BeSiN2 in No. 26
functional: hybrid DFT (HSE06)
net magnetization: 0.00 μB per atom

BaY2CuO5 in Pnma
functional: PBE0
remark: in its own antiferromagnetic order
net magnetization: 0.00 μB per atom

Fe5Ni3 in P4/mmm
functional: DFT (r2SCAN)
net magnetization: 2.04 μB per atom
experimental value: Fe0.625Ni0.375 (alloy): saturation moment per atom 1.914 μB (2 K, mean moment, mainly fcc)

TlCuHg2F8 in P-1
functional: r2SCAN+U
net magnetization: 0.00 μB per atom